Computed values

When PdZnO3 in R-3 is calculated with DFT (r2SCAN), the vibrational entropy S_vib at T = 50 K is 5.0 J/(mol K), the vibrational entropy S_vib at T = 100 K is 21.0 J/(mol K), the vibrational entropy S_vib at T = 200 K is 58.0 J/(mol K), the vibrational entropy S_vib at T = 298 K is 91.5 J/(mol K), the vibrational entropy S_vib at T = 600 K is 166.0 J/(mol K) and the vibrational entropy S_vib at T = 1000 K is 226.5 J/(mol K).
We ran r2SCAN, quasi-harmonic to first order, at constant pressure, with the electrons' part, if any on chalcopyrite MgSiAs2 in I-42d and found that its r2SCAN-calculated heat capacity Cp at 300 K is 88.8 J/(mol K).
We ran r2SCAN, harmonic, at constant volume on InYS3 in P21/m and found that its harmonic heat capacity CV at 298 K (r2SCAN) is 114.5 J/(mol K).
We ran DFT (r2SCAN) on defect chalcopyrite manganese gallium sulfide (MnGa2S4) and found that its vibrational entropy S_vib at T = 50 K is 20.3 J/(mol K), its vibrational entropy S_vib at T = 100 K is 63.0 J/(mol K), its vibrational entropy S_vib at T = 200 K is 141.4 J/(mol K), its vibrational entropy S_vib at T = 298 K is 200.2 J/(mol K), its vibrational entropy S_vib at T = 600 K is 315.0 J/(mol K) and its vibrational entropy S_vib at T = 1000 K is 402.5 J/(mol K).
When InSc2S4 in Fd-3m is calculated with DFT (r2SCAN), the molar heat capacity at constant volume at 50 K is 37.1 J/(mol K), the molar heat capacity at constant volume at 100 K is 93.1 J/(mol K), the molar heat capacity at constant volume at 200 K is 144.2 J/(mol K), the molar heat capacity at constant volume at 298 K is 159.6 J/(mol K), the molar heat capacity at constant volume at 600 K is 170.8 J/(mol K) and the molar heat capacity at constant volume at 1000 K is 172.9 J/(mol K).
When InNi2La5 in I4/mcm is calculated with DFT (r2SCAN), the formation energy relative to the convex hull is 38 meV per atom, the cohesion energy is 4.24 eV atom⁻¹, the density of states at the Fermi level is 0.86 per eV per atom, the bare linear specific-heat coefficient γb is 16.16 mJ/(mol K²) and the mass density is 6.76 g/cc.
When ZrNiAuIn in F-43m is calculated with DFT (r2SCAN), the formation energy relative to the convex hull is 102 meV per atom, the cohesion energy is 4.46 eV atom⁻¹, the density of states at the Fermi level is 0.48 per eV per atom, the bare linear specific-heat coefficient γb is 4.52 mJ/(mol K²), the mass density is 10.94 g/cc and the formation enthalpy with spin-orbit coupling is -0.437 eV atom⁻¹.
When Pt3CaO6 in Cmmm is calculated with r2SCAN, quasi-harmonic to first order, at constant pressure, with the electrons' part, if any, the r2SCAN-calculated heat capacity Cp at 300 K is 185 J/(mol K).
We ran r2SCAN+rVV10 on a-Ge29Si21Te42Se8 (remark: a learned potential made the glass) and found that its vibrational entropy (300 K) is 4.79 k_B per atom and its zero-point energy per atom is 29.9 meV per atom.
We ran DFT (r2SCAN) on Cu3ZrSc2 in P4/mmm and found that its formation energy relative to the convex hull is 23 meV per atom, its cohesion energy is 4.45 eV atom⁻¹, its density of states at the Fermi level is 0.65 per eV per atom, its bare linear specific-heat coefficient γb is 9.18 mJ/(mol K²) and its mass density is 6.03 g/cc.
We ran DFT (PBEsol) on defect chalcopyrite zinc selenogallate (ZnGa2Se4) in I-4 and found that its average linear CTE at 300 K is 8.591 ppm/°C, its Grüneisen parameter at 300 K is 0.659, its Cp(300 K) is 165.90 J/(mol K) and its third-law entropy at 298.15 K is 253.82 J/(mol K). In the lab, ZnGa2Se4 (phase not stated) shows a heat capacity of 166.6 J/(mol K) (300 K, smoothed values).
When Pt9Si in Cmcm is calculated with PET-OMat, harmonic, at constant volume, on a structure that the potential relaxed and DFT didn't, the constant-volume heat capacity CV at 298 K (MLIP, harmonic approximation) is 239 J/(mol K).